Calculations on Rh2CuSb [I4/mmm] with r2SCAN+rVV10 yield a crystallographic density Dx of 11.21 g/cc, a decomposition energy (negative if stable) of -31 meV per atom, an atomization energy per atom of 4.94 eV per atom and a total density of states (TDOS) at EF of 0.32 per eV per atom.
With r2SCAN, we obtain for a random substitutional alloy of InTa0.75Nb0.25O4 [P2/c] a ⟨dNN(Ta–O)⟩ of 2.00 Å and a ⟨dNN(Nb–O)⟩ of 2.01 Å.
Calculations on BaCaTi2O6 [Amm2] with r2SCAN yield an absolute value of the nuclear quadrupole coupling constant of calcium of 1.85 MHz, a highest zero-field quadrupole resonance frequency of the Ca nuclei of 0.386 MHz, a principal EFG component Vzz at the Ti site of 4.43 ×10²¹ V/m², an electric field gradient asymmetry η at the titanium nucleus of 0.01, an absolute value of the nuclear quadrupole coupling constant of titanium of 26.5 MHz and a highest zero-field quadrupole resonance frequency of the Ti nuclei of 5.67 MHz.
With r2SCAN+rVV10, we obtain for GeSe glass (atomic ratio Ge:Se = 6:94) (remark: a learned potential made the glass) a constant-volume specific heat (harmonic approximation, 100 K) of 0.228 J/g·K, a constant-volume specific heat (harmonic approximation, 150 K) of 0.267 J/g·K, a constant-volume specific heat (harmonic approximation, 200 K) of 0.286 J/g·K, a constant-volume specific heat (harmonic approximation, 250 K) of 0.296 J/g·K, a constant-volume specific heat (harmonic approximation, 300 K) of 0.302 J/g·K and a constant-volume specific heat (harmonic approximation, 400 K) of 0.309 J/g·K.